Computed values

Na2TlNiO4 [No. 10] / r2SCAN+U / mean atoms-in-molecules (AIM) basin volume for Na: 7.9 Å^3 / mean atoms-in-molecules (AIM) basin volume for Tl: 15.4 Å^3 / mean atoms-in-molecules (AIM) basin volume for Ni: 8.4 Å^3 / mean atoms-in-molecules (AIM) basin volume for O: 13.6 Å^3
ordered Na0.75Li0.25TlBr2 [No. 166] / r2SCAN+rVV10 / mean atoms-in-molecules (AIM) basin volume for Na: 9.6 Å^3 / mean atoms-in-molecules (AIM) basin volume for Li: 4.4 Å^3 / mean atoms-in-molecules (AIM) basin volume for Tl: 31.7 Å^3 / mean atoms-in-molecules (AIM) basin volume for Br: 39.4 Å^3